## YPd₃ contact on SiGe (100)
r2SCAN meta-GGA results
interface energy per unit area: 0.07 J/m2

## Y₃Si₅ contact on Si (100), with Be segregation
r2SCAN meta-GGA results
interface energy per unit area: 1.01 J/m2

## Ti3SiC2 on c-BN(001)
r2SCAN meta-GGA results
interface energy per unit area: 0.59 J/m2

## LaZn contact on 3C-SiC (100)
r2SCAN meta-GGA results
interface energy per unit area: 1.30 J/m2

## TaMoN contact on InAlP₂ (001)
r2SCAN meta-GGA results
interface energy per unit area: 0.32 J/m2

## NiSi₂ contact on CdS (101̄0)
r2SCAN meta-GGA results
interface energy per unit area: 0.974 J/m2

## NiSi2 on Si(001), with segregated Y
r2SCAN meta-GGA results
interface energy per unit area: 0.20 J/m2

## Sb contact on ZnSe (110)
r2SCAN meta-GGA results
interface energy per unit area: 0.63 J/m2